According to r2SCAN+SOC, Ba2BiSbS5 [Cmc21, orthorhombic] (remark: The undoped crystal's own electrons and holes change the coefficient by 10 μV/K or more up to 10²⁰ per cm³ at 300 K, up to 10²⁰ at 600 K and up to 10²⁰ at 900 K, and the second set's often at heavier doping and lower temperature too. Those values hang on the gap, and on giving electrons and holes the same relaxation time. r2SCAN can close a real gap. HSE06 gives these bands a gap of 0.22 eV) has an intrinsic a-axis thermopower at 600 K of -21 uV/K, an intrinsic a-axis thermopower at 900 K of -41 uV/K, an undoped thermopower at 300 K with ∇T along b of -156 uV/K, an undoped thermopower at 600 K with ∇T along b of -157 uV/K and an undoped thermopower at 900 K with ∇T along b of -149 uV/K. At the HSE06+SOC level, HfPtSi [Pnma, orthorhombic] shows a c-axis Seebeck coefficient αc (undoped, T = 300 K) of -18 uV/K, a c-axis Seebeck coefficient αc (undoped, T = 600 K) of -27 uV/K and a c-axis Seebeck coefficient αc (undoped, T = 900 K) of -38 uV/K.